1. NaAuF2 (R-3m): G0W0 from HSE06 minimum direct energy gap E_g from HSE06-based G₀W₀ 5.14 eV, excess of the smallest direct quasiparticle bandgap over the fundamental one in one-shot GW from HSE06 1.15 eV
2. TlCd3O(OH)4F3 (P1, #1): G0W0 from HSE06 minimum direct energy gap E_g from HSE06-based G₀W₀ 3.84 eV, excess of the smallest direct quasiparticle bandgap over the fundamental one in one-shot GW from HSE06 0.00 eV
3. cubic ZrOS, start: HSE06: G0W0 from HSE06 minimum direct energy gap E_g from HSE06-based G₀W₀ 4.75 eV, excess of the smallest direct quasiparticle bandgap over the fundamental one in one-shot GW from HSE06 0.70 eV